DFT results

r2SCAN meta-GGA predicts that CaPtTeO6 in P312 has a largest component of the Pockels tensor of 0.50 pm/V, a max. electro-optic FOM (n³r) of 5.17 pm/V and a largest n³r divided by the dielectric constant along the field of 0.52 pm/V.
r2SCAN meta-GGA predicts that AlNb3(AsO4)6 in R3 has a largest component of the Pockels tensor of 1.98 pm/V, a max. electro-optic FOM (n³r) of 12.0 pm/V and a largest n³r divided by the dielectric constant along the field of 0.98 pm/V.
r2SCAN meta-GGA predicts that BaB12H12 in P31c has a largest component of the Pockels tensor of 4.48 pm/V, a max. electro-optic FOM (n³r) of 21.4 pm/V and a largest n³r divided by the dielectric constant along the field of 5.14 pm/V.
r2SCAN meta-GGA gives MgCd2S3 in Imm2 a largest component of the Pockels tensor of 2.82 pm/V, a max. electro-optic FOM (n³r) of 29.7 pm/V and a largest n³r divided by the dielectric constant along the field of 3.72 pm/V.
r2SCAN meta-GGA predicts that BaMg2Al2N4 in Cm has a largest component of the Pockels tensor of 2.50 pm/V, a max. electro-optic FOM (n³r) of 28.9 pm/V and a largest n³r divided by the dielectric constant along the field of 2.17 pm/V.
r2SCAN and r2SCAN+rVV10 predicts that Te2SO7 in Pmn2_1 has a largest component of the Pockels tensor of 9.31 pm/V, a max. electro-optic FOM (n³r) of 70.9 pm/V and a largest n³r divided by the dielectric constant along the field of 4.54 pm/V.